Simulation summary

compound & symmetry & functional & result & expt. \\
\hline
sodium silver lead fluoride Na₂AgPbF₆ & R3 & r2SCAN meta-GGA & formation energy relative to the convex hull 65 meV per atom; E_coh 3.61 eV per atom; electronic density of states at the Fermi level N(EF) 0.28 per eV per atom; bare Sommerfeld coefficient 6.5 mJ/(mol K²); ρ_calc 5.17 g/cm^3; formation energy E_f calculated with spin–orbit coupling (SOC) -2.267 eV per atom & - \\
Mg2RhSn2 & C2/m & r2SCAN meta-GGA & formation energy relative to the convex hull 63 meV per atom; E_coh 3.41 eV per atom; electronic density of states at the Fermi level N(EF) 0.37 per eV per atom; bare Sommerfeld coefficient 4.30 mJ/(mol K²); ρ_calc 6.03 g/cm^3; formation energy E_f calculated with spin–orbit coupling (SOC) -0.330 eV per atom & - \\
SrIr₂Ga₂ intermetallic & Fddd & r2SCAN meta-GGA & formation energy relative to the convex hull 0.0 meV per atom; E_coh 5.02 eV per atom; electronic density of states at the Fermi level N(EF) 0.018 per eV per atom; bare Sommerfeld coefficient 0.20 mJ/(mol K²); ρ_calc 9.94 g/cm^3; formation energy E_f calculated with spin–orbit coupling (SOC) -0.652 eV per atom & - \\
NaTi3S6 & R-3 & r2SCAN meta-GGA & formation energy relative to the convex hull 0.0 meV per atom; E_coh 4.87 eV per atom; electronic density of states at the Fermi level N(EF) 0.45 per eV per atom; bare Sommerfeld coefficient 10.6 mJ/(mol K²); ρ_calc 2.77 g/cm^3 & - \\
Ca₂Mg₁₂Au₇ intermetallic & P6̄ & r2SCAN meta-GGA & formation energy relative to the convex hull 0.0 meV per atom; E_coh 2.88 eV per atom; electronic density of states at the Fermi level N(EF) 0.40 per eV per atom; bare Sommerfeld coefficient 19.9 mJ/(mol K²); ρ_calc 6.61 g/cm^3; formation energy E_f calculated with spin–orbit coupling (SOC) -0.580 eV per atom & - \\
nickel rhodium palladium germanide Ni₂RhPdGe₂ & P4mm & r2SCAN meta-GGA & formation energy relative to the convex hull 0.0 meV per atom; E_coh 4.87 eV per atom; electronic density of states at the Fermi level N(EF) 0.36 per eV per atom; bare Sommerfeld coefficient 5.16 mJ/(mol K²); ρ_calc 9.92 g/cm^3 & - \\
manganese iron arsenide MnFeAs₄ & P2/m & r2SCAN meta-GGA & formation energy relative to the convex hull 12 meV per atom; E_coh 3.43 eV per atom; electronic density of states at the Fermi level N(EF) 0.09 per eV per atom; bare Sommerfeld coefficient 1.26 mJ/(mol K²); ρ_calc 6.84 g/cm^3 & - \\
calcium copper silver germanide Ca₂Cu₃AgGe₄ & P4̄m2 & r2SCAN meta-GGA & formation energy relative to the convex hull 69 meV per atom; E_coh 3.75 eV per atom; electronic density of states at the Fermi level N(EF) 0.35 per eV per atom; bare Sommerfeld coefficient 8.3 mJ/(mol K²); ρ_calc 6.17 g/cm^3 & - \\
Zn5Ga2Al4 & C2/m & r2SCAN meta-GGA & formation energy relative to the convex hull 88 meV per atom; E_coh 2.40 eV per atom; electronic density of states at the Fermi level N(EF) 0.31 per eV per atom; bare Sommerfeld coefficient 8.0 mJ/(mol K²); ρ_calc 5.14 g/cm^3 & - \\
europium yttrium uranium nitride EuY₂UN₄ & P2₁/m & r2SCAN meta-GGA & formation energy relative to the convex hull 34 meV per atom; E_coh 6.10 eV per atom; electronic density of states at the Fermi level N(EF) 0.33 per eV per atom; bare Sommerfeld coefficient 6.32 mJ/(mol K²); ρ_calc 8.58 g/cm^3; formation energy E_f calculated with spin–orbit coupling (SOC) -1.742 eV per atom & - \\
CoPd₁₂Pt₃ intermetallic & P4/mmm & r2SCAN meta-GGA & formation energy relative to the convex hull 21 meV per atom; E_coh 4.46 eV per atom; electronic density of states at the Fermi level N(EF) 1.19 per eV per atom; bare Sommerfeld coefficient 45.0 mJ/(mol K²); ρ_calc 13.45 g/cm^3; formation energy E_f calculated with spin–orbit coupling (SOC) -0.023 eV per atom & - \\
PdPtAg2 & P63/mmc & r2SCAN meta-GGA & formation energy relative to the convex hull 7 meV per atom; E_coh 3.95 eV per atom; electronic density of states at the Fermi level N(EF) 0.43 per eV per atom; bare Sommerfeld coefficient 4.04 mJ/(mol K²); ρ_calc 13.44 g/cm^3; formation energy E_f calculated with spin–orbit coupling (SOC) -0.065 eV per atom & - \\
Y₂Ru₂Al intermetallic & Immm & r2SCAN meta-GGA & formation energy relative to the convex hull 0.0 meV per atom; E_coh 5.39 eV per atom; electronic density of states at the Fermi level N(EF) 0.68 per eV per atom; bare Sommerfeld coefficient 8.05 mJ/(mol K²); ρ_calc 6.75 g/cm^3 & - \\
BaHg₂ intermetallic & P6/mmm & r2SCAN meta-GGA & formation energy relative to the convex hull 0.0 meV per atom; E_coh 1.57 eV per atom; electronic density of states at the Fermi level N(EF) 0.83 per eV per atom; bare Sommerfeld coefficient 5.85 mJ/(mol K²); ρ_calc 9.24 g/cm^3; formation energy E_f calculated with spin–orbit coupling (SOC) -0.638 eV per atom & - \\
Ti₂CuGa intermetallic & P4/mmm & r2SCAN meta-GGA & formation energy relative to the convex hull 62 meV per atom; E_coh 4.34 eV per atom; electronic density of states at the Fermi level N(EF) 0.62 per eV per atom; bare Sommerfeld coefficient 5.84 mJ/(mol K²); ρ_calc 6.38 g/cm^3 & - \\
HfRh₂Al₅ intermetallic & I4/mmm & r2SCAN meta-GGA & formation energy relative to the convex hull 69 meV per atom; E_coh 5.18 eV per atom; electronic density of states at the Fermi level N(EF) 0.48 per eV per atom; bare Sommerfeld coefficient 9.12 mJ/(mol K²); ρ_calc 7.04 g/cm^3; formation energy E_f calculated with spin–orbit coupling (SOC) -0.776 eV per atom & - \\
PbS & Pm-3m & r2SCAN meta-GGA & formation energy relative to the convex hull 265 meV per atom; E_coh 3.29 eV per atom; electronic density of states at the Fermi level N(EF) 0.18 per eV per atom; bare Sommerfeld coefficient 0.86 mJ/(mol K²); ρ_calc 8.26 g/cm^3; formation energy E_f calculated with spin–orbit coupling (SOC) -0.288 eV per atom & PbS (Fm-3m): cohesive energy 574.2 kJ/mol, or 2.976 eV per atom (standard enthalpy of atomisation at 298 K); PbS (cubic, Fm-3m): density 7.5973 g/cm³, formation enthalpy -98.3 kJ/mol, or -0.509 eV/atom (298 K) \\
Li₄PdCd intermetallic & Cmcm & r2SCAN meta-GGA & formation energy relative to the convex hull 6 meV per atom; E_coh 2.19 eV per atom; electronic density of states at the Fermi level N(EF) 0.34 per eV per atom; bare Sommerfeld coefficient 4.80 mJ/(mol K²); ρ_calc 4.33 g/cm^3 & - \\
yttrium cobalt germanide YCo₉Ge₄ & I4/mcm & r2SCAN meta-GGA & formation energy relative to the convex hull 53 meV per atom; E_coh 4.62 eV per atom; electronic density of states at the Fermi level N(EF) 0.59 per eV per atom; bare Sommerfeld coefficient 19.6 mJ/(mol K²); ρ_calc 8.33 g/cm^3 & - \\
Ni₃Au₂In₂ intermetallic & R3̄m & r2SCAN meta-GGA & formation energy relative to the convex hull 108 meV per atom; E_coh 3.71 eV per atom; electronic density of states at the Fermi level N(EF) 0.55 per eV per atom; bare Sommerfeld coefficient 9.03 mJ/(mol K²); ρ_calc 12.06 g/cm^3; formation energy E_f calculated with spin–orbit coupling (SOC) -0.062 eV per atom & - \\
La₂Ir₃PdGa₄ intermetallic & P4̄m2 & r2SCAN meta-GGA & formation energy relative to the convex hull 4 meV per atom; E_coh 5.30 eV per atom; electronic density of states at the Fermi level N(EF) 0.57 per eV per atom; bare Sommerfeld coefficient 13.5 mJ/(mol K²); ρ_calc 10.82 g/cm^3; formation energy E_f calculated with spin–orbit coupling (SOC) -0.820 eV per atom & - \\
Mg₂In intermetallic & P6̄2m & r2SCAN meta-GGA & formation energy relative to the convex hull 0.0 meV per atom; E_coh 2.07 eV per atom; electronic density of states at the Fermi level N(EF) 0.32 per eV per atom; bare Sommerfeld coefficient 2.28 mJ/(mol K²); ρ_calc 4.00 g/cm^3 & - \\
ZrNiGa intermetallic & P6̄2m & r2SCAN meta-GGA & formation energy relative to the convex hull 0.0 meV per atom; E_coh 5.09 eV per atom; electronic density of states at the Fermi level N(EF) 0.29 per eV per atom; bare Sommerfeld coefficient 2.04 mJ/(mol K²); ρ_calc 7.82 g/cm^3 & - \\
ScCuAu₄ intermetallic & P4/mmm & r2SCAN meta-GGA & formation energy relative to the convex hull 89 meV per atom; E_coh 4.00 eV per atom; electronic density of states at the Fermi level N(EF) 0.34 per eV per atom; bare Sommerfeld coefficient 4.80 mJ/(mol K²); ρ_calc 14.47 g/cm^3; formation energy E_f calculated with spin–orbit coupling (SOC) -0.408 eV per atom & - \\
MoFeIr₆ intermetallic & P4/mmm & r2SCAN meta-GGA & formation energy relative to the convex hull 0.0 meV per atom; E_coh 6.87 eV per atom; electronic density of states at the Fermi level N(EF) 0.58 per eV per atom; bare Sommerfeld coefficient 11.04 mJ/(mol K²); ρ_calc 19.15 g/cm^3; formation energy E_f calculated with spin–orbit coupling (SOC) -0.237 eV per atom & - \\
CaYAgAu intermetallic & F4̄3m & r2SCAN meta-GGA & formation energy relative to the convex hull 50 meV per atom; E_coh 3.71 eV per atom; electronic density of states at the Fermi level N(EF) 0.68 per eV per atom; bare Sommerfeld coefficient 6.36 mJ/(mol K²); ρ_calc 7.70 g/cm^3; formation energy E_f calculated with spin–orbit coupling (SOC) -0.596 eV per atom & - \\
Nb₄InC₂P & P6̄m2 & r2SCAN meta-GGA & formation energy relative to the convex hull 8 meV per atom; E_coh 6.56 eV per atom; electronic density of states at the Fermi level N(EF) 0.46 per eV per atom; bare Sommerfeld coefficient 8.64 mJ/(mol K²); ρ_calc 7.60 g/cm^3 & - \\
SrAg2Sb2 & P4/nmm & r²SCAN+rVV10 & formation energy relative to the convex hull 31 meV per atom; E_coh 3.27 eV per atom; electronic density of states at the Fermi level N(EF) 0.25 per eV per atom; bare Sommerfeld coefficient 2.95 mJ/(mol K²); ρ_calc 7.06 g/cm^3; formation energy E_f calculated with spin–orbit coupling (SOC) -0.490 eV per atom & - \\
SrZn₂Al intermetallic & Pnma & r2SCAN meta-GGA & formation energy relative to the convex hull 41 meV per atom; E_coh 2.34 eV per atom; electronic density of states at the Fermi level N(EF) 0.38 per eV per atom; bare Sommerfeld coefficient 3.56 mJ/(mol K²); ρ_calc 4.57 g/cm^3 & - \\
ScMgIr4Ga2 & P4/mmm & r2SCAN meta-GGA & formation energy relative to the convex hull 0.0 meV per atom; E_coh 5.69 eV per atom; electronic density of states at the Fermi level N(EF) 0.17 per eV per atom; bare Sommerfeld coefficient 3.12 mJ/(mol K²); ρ_calc 13.97 g/cm^3; formation energy E_f calculated with spin–orbit coupling (SOC) -0.673 eV per atom & - \\
Y₆Ni₂Pt intermetallic & Immm & r2SCAN meta-GGA & formation energy relative to the convex hull 35 meV per atom; E_coh 4.88 eV per atom; electronic density of states at the Fermi level N(EF) 0.73 per eV per atom; bare Sommerfeld coefficient 15.57 mJ/(mol K²); ρ_calc 6.52 g/cm^3; formation energy E_f calculated with spin–orbit coupling (SOC) -0.469 eV per atom & - \\
YTi₂Pd₈ intermetallic & C2/m & r2SCAN meta-GGA & formation energy relative to the convex hull 76 meV per atom; E_coh 4.87 eV per atom; electronic density of states at the Fermi level N(EF) 0.56 per eV per atom; bare Sommerfeld coefficient 14.4 mJ/(mol K²); ρ_calc 9.79 g/cm^3 & - \\